r2SCAN run on Zr₅C₃N₂(10-110) slab in R-3m (remark: on (1 0 −1 10), with the saddle 0.05 eV below the gas) finished: dissociative adsorption barrier of gas-phase NH₃ (r2SCAN) = 0.00 eV